Computed values

Task: estimate the DFT (r2SCAN) result for Co8Fe14Y7 (Fm-3m, cubic).
Answer: unit cell volume 1840 Å³ and number of formula units Z 4

Q: What does DFT (PBEsol) give for MoV7 (I4/mmm, tetragonal)?
A: The unit cell volume (16 atoms) is 211.1 Å³.

Q: What does DFT-LDA give for Cu3Ta (Fm-3m, cubic)?
A: The volume of the unit cell is 200.4 Å³ and the number of formula units Z is 4.

Task: estimate the DFT (r2SCAN) result for F12LiZn5 (Cmmm, orthorhombic).
Answer: conventional cell volume 401.4 Å³ and number of formula units Z 2